{"formula": "Nb5Ta6", "sg": "C2/m, No. 12", "xc": "PBEsol", "volume of the conventional unit cell (Z = 2) [Å³]": 387.4}
{"formula": "CdBaC2O6", "sg": "R-3m, No. 166", "xc": "LAK", "unit cell volume (hexagonal axes, 30 atoms) [Å³]": 419.1}
{"formula": "Mo2Ta3CN2", "sg": "I4/mmm, No. 139", "xc": "PBE", "unit cell volume (16 atoms) [Å³]": 195.7}
{"formula": "BaSrZnSi", "sg": "R3m", "xc": "r²SCAN", "unit cell volume (hexagonal axes) [Å³]": 417.1, "number of atoms in the cell": 12}
{"formula": "MoTiN2", "sg": "P-3m1, No. 164", "xc": "PBEsol", "volume of the unit cell (4 atoms) [Å³]": 38.34}
{"formula": "LiRbGeF6", "sg": "P312, No. 149", "xc": "r²SCAN", "unit cell volume (9 atoms) [Å³]": 137.6, "volume per atom [Å³]": 15.29}
{"formula": "SrCu2Si2", "sg": "I4/mmm", "xc": "PET-OMat-S (machine-learned potential)", "unit cell volume (10 atoms) [Å³]": 174.4, "volume per atom [Å³]": 17.44}
{"formula": "BeZn3Te4", "sg": "P-43m", "xc": "PBEsol", "cell volume [Å³]": 211.2, "number of atoms in the cell": 8}